DFT results

Task: estimate the r²SCAN result for MoMn2GaN (P4/mmm).
Answer: imaginary part of the interband dielectric function at 3 eV 14 and imaginary part of the interband dielectric function at 5 eV 10

Q: What does r²SCAN give for tetragonal Ti2MoMn3 (P4/mmm, tetragonal)?
A: The magnetic moment per atom is 0.13 μ_B/atom.

Task: estimate the r²SCAN result for orthorhombic yttrium oxytungstate (P212121, orthorhombic).
Answer: electron polaron coupling constant α 7.10 and averaged LO-phonon energy ELO 74 meV

Task: estimate the r²SCAN+rVV10 result for triclinic C22H15NOS (P-1, triclinic).
Answer: me* 9.60 m_0

Task: estimate the r²SCAN with HSE06 band edges result for Y3Si5 on Si(001), with segregated O (remark: this method failed its lab check).
Answer: electron Schottky barrier 0.50 eV and hole Schottky barrier 0.62 eV

Task: estimate the r²SCAN+rVV10 shifted to the HSE06 gap result for monoclinic Fr3GeS3 (C2/m, monoclinic).
Answer: direct absorption onset at α = 1 μm⁻¹ 3.06 eV, calculated absorption onset energy minus bandgap 0.19 eV, direct absorption onset at α = 10 μm⁻¹ 3.27 eV, α_dir(589 nm) 0.00 per μm and ideal solar cell efficiency for a 0.5 μm thick absorber with direct absorption only 3.6 %

Task: estimate the r²SCAN+U result for MgCoCr4O8 (I-4m2).
Answer: NN Mg–O separation 1.97 Å, NN Co–O separation 1.98 Å and NN Cr–O separation 2.00 Å

Task: estimate the r²SCAN result for orthorhombic TaNiSi (Pnma, orthorhombic).
Answer: bare plasma frequency ωpl 2.68 eV, rms Fermi velocity ⟨v_F²⟩^(1/2) 2.62 ×10⁵ m/s, product of electrical resistivity ρ and carrier mean free path λ 19.0 ×10⁻¹⁶ Ω m², ωp,min 2.24 eV, largest principal value of ωp 3.18 eV and figure of merit ρλ along the optimal transport axis 13.1 ×10⁻¹⁶ Ω m²